Calculations on hexagonal dithallium sulfide (P6₃/mmc, #194) with r2SCAN+rVV10 yield a barrier height for layer gliding of 2.86 meV/Å² and a barrier height for layer gliding (at the higher-barrier gap where there are two) of 2.86 meV/Å².
Calculations on 3R-niobium(IV) selenide (R3m, #160) with r2SCAN+rVV10 yield a barrier height for layer gliding of 1.56 meV/Å² and a barrier height for layer gliding (at the higher-barrier gap where there are two) of 1.56 meV/Å².